With SevenNet-0 (machine-learned potential), we obtain for Cs4SrCaMg2Bi4 (Fmm2) a unit cell volume of 2112 Å³ and a number of formula units Z of 4.